Crystal	Space group	Functional	Unit-cell volume [Å³]	Number of atoms in the cell	Volume per atom [Å³]
Mg2PdAgGeSb	Pmm2	r2SCAN+rVV10	121.7	6	20.29